First-principles data

orthorhombic tridymite (SiO2) (space group C222_1) was studied in LDA, where its conventional cell volume equals 317.4 Å³ and its number of formula units Z equals 8.
orthorhombic Ba2TmInSe5 (space group Cmc2_1) was studied in r2SCAN+rVV10, where its cell volume V (Z = 4) equals 1057 Å³.
rhombohedral K2Na3CuSb2 (space group R3m) was studied in PBEsol, where its unit cell volume (hexagonal axes, Z = 3) equals 701.5 Å³ and its volume per atom equals 29.23 Å³.
Within PBEsol+D3(BJ), orthorhombic Cs2InP (space group Amm2) is found to have a unit cell volume (Z = 2) of 298.5 Å³.
crednerite (CuMnO2) was studied in r2SCAN, where its cell volume V (8 atoms) equals 91.60 Å³ and its volume per atom equals 11.45 Å³.
Mn2P (space group P-62m) was studied in PBE, where its cell volume (Z = 3) equals 104.1 Å³.
Within r2SCAN, trigonal Ag2CoO2 (space group P-3m1) is found to have a unit-cell volume (Z = 1) of 60.80 Å³ and a volume per atom of 12.16 Å³.
Within r2SCAN+rVV10, triclinic Ca2SnSiO4IBr (space group P-1) is found to have a conventional cell volume of 419.8 Å³ and a number of formula units Z of 2.